First-principles data

Compound; Symmetry; System; Functional; Remark; Result
dilithium oxalate; No. 14; free carriers (electrons); r2SCAN + SOC; -; "peak thermoelectric power factor per relaxation time at room temperature 13 ×10¹⁰ W/(m K² s); peak thermoelectric power factor per relaxation time at 600 K 22 ×10¹⁰ W/(m K² s); peak thermoelectric power factor per relaxation time at 900 K 27 ×10¹⁰ W/(m K² s)"
Cd2HgO3; No. 166; holes in the valence band; r2SCAN + SOC; The undoped crystal's own electrons and holes change the coefficient by 10 μV/K or more up to 10¹⁹ per cm³ at 600 K and up to 10²⁰ at 900 K, and the second set's often at heavier doping and lower temperature too. Those values, of which some even have their sign reversed, hang on the gap, and on giving electrons and holes the same relaxation time. r2SCAN usually makes a gap too narrow. HSE06 gives these bands a gap of 1.35 eV; "peak thermoelectric power factor per relaxation time at room temperature 53 ×10¹⁰ W/(m K² s); peak thermoelectric power factor per relaxation time at 600 K 93 ×10¹⁰ W/(m K² s); peak thermoelectric power factor per relaxation time at 900 K 110 ×10¹⁰ W/(m K² s)"
TbCu4In; F-43m; electrons; r2SCAN + SOC; The undoped crystal's own electrons and holes change the coefficient by 10 μV/K or more up to 10²⁰ per cm³ at 300 K, up to 10²⁰ at 600 K and up to 10²⁰ at 900 K, and the second set's often at heavier doping and lower temperature too. Those values, of which some even have their sign reversed, hang on the overlap, and on giving electrons and holes the same relaxation time. r2SCAN can close a real gap. In the DFT code and without spin-orbit coupling, HSE06 gives these bands no gap; "peak thermoelectric power factor per relaxation time at room temperature 8.2 ×10¹⁰ W/(m K² s); peak thermoelectric power factor per relaxation time at 600 K 29 ×10¹⁰ W/(m K² s); peak thermoelectric power factor per relaxation time at 900 K 55 ×10¹⁰ W/(m K² s)"
ZnCaGe; No. 187; holes in the valence band; HSE06 + SOC; -; "peak thermoelectric power factor per relaxation time at room temperature 1.5 ×10¹⁰ W/(m K² s); peak thermoelectric power factor per relaxation time at 600 K 3.9 ×10¹⁰ W/(m K² s)"
ScNH3Cl3; No. 2; free carriers (electrons); HSE06 + SOC; -; "peak thermoelectric power factor per relaxation time at room temperature 7.6 ×10¹⁰ W/(m K² s); peak thermoelectric power factor per relaxation time at 600 K 7.7 ×10¹⁰ W/(m K² s); peak thermoelectric power factor per relaxation time at 900 K 7.7 ×10¹⁰ W/(m K² s)"
Ga2TeSe2; No. 9; free carriers (electrons); HSE06 + SOC; -; max. power factor/τ (Seebeck magnitude ≥ 100 μV/K, T = 300 K) 5.0 ×10¹⁰ W/(m K² s)
BiAsSe3; No. 11; holes in the valence band; r2SCAN + SOC; The undoped crystal's own electrons and holes change the coefficient by 10 μV/K or more up to 10¹⁹ per cm³ at 600 K and up to 10²⁰ at 900 K, and the second set's often at heavier doping and lower temperature too. Those values hang on the gap, and on giving electrons and holes the same relaxation time. r2SCAN usually makes a gap too narrow. HSE06 gives these bands a gap of 0.67 eV; "peak thermoelectric power factor per relaxation time at room temperature 9.9 ×10¹⁰ W/(m K² s); peak thermoelectric power factor per relaxation time at 600 K 24 ×10¹⁰ W/(m K² s); peak thermoelectric power factor per relaxation time at 900 K 35 ×10¹⁰ W/(m K² s)"
diarsenic triselenide; No. 12; holes in the valence band; r2SCAN + SOC; The undoped crystal's own electrons and holes change the coefficient by 10 μV/K or more up to 10¹⁸ per cm³ at 600 K and up to 10¹⁹ at 900 K, and the second set's often at heavier doping and lower temperature too. Those values, of which some even have their sign reversed, hang on the gap, and on giving electrons and holes the same relaxation time. r2SCAN usually makes a gap too narrow. HSE06 gives these bands a gap of 1.03 eV; "peak thermoelectric power factor per relaxation time at room temperature 25 ×10¹⁰ W/(m K² s); peak thermoelectric power factor per relaxation time at 600 K 41 ×10¹⁰ W/(m K² s); peak thermoelectric power factor per relaxation time at 900 K 49 ×10¹⁰ W/(m K² s)"
GaInZnTe2Se2; No. 5; holes in the valence band; r2SCAN + SOC; -; "max. power factor/τ (Seebeck magnitude ≥ 100 μV/K, T = 300 K) 3.8 ×10¹⁰ W/(m K² s); max. power factor/τ (Seebeck magnitude ≥ 100 μV/K, T = 600 K) 24 ×10¹⁰ W/(m K² s)"
AgHg2InS4; Cm; electrons; r2SCAN + SOC; The undoped crystal's own electrons and holes change the coefficient by 10 μV/K or more up to 10¹⁸ per cm³ at 300 K, up to 10¹⁹ at 600 K and up to 10¹⁹ at 900 K, and the second set's often at heavier doping and lower temperature too. Those values hang on the gap, and on giving electrons and holes the same relaxation time. r2SCAN usually makes a gap too narrow. HSE06 gives these bands a gap of 0.68 eV; "max. power factor/τ (Seebeck magnitude ≥ 100 μV/K, T = 300 K) 0.81 ×10¹⁰ W/(m K² s); max. power factor/τ (Seebeck magnitude ≥ 100 μV/K, T = 600 K) 2.2 ×10¹⁰ W/(m K² s)"
AlZnAgF6; No. 163; free carriers (electrons); HSE06 + SOC; -; "peak thermoelectric power factor per relaxation time at room temperature 3.0 ×10¹⁰ W/(m K² s); peak thermoelectric power factor per relaxation time at 900 K 17 ×10¹⁰ W/(m K² s)"
Sn2Cd2AsP3; No. 5; holes in the valence band; HSE06 + SOC; -; "peak thermoelectric power factor per relaxation time at room temperature 10 ×10¹⁰ W/(m K² s); peak thermoelectric power factor per relaxation time at 600 K 35 ×10¹⁰ W/(m K² s); peak thermoelectric power factor per relaxation time at 900 K 63 ×10¹⁰ W/(m K² s)"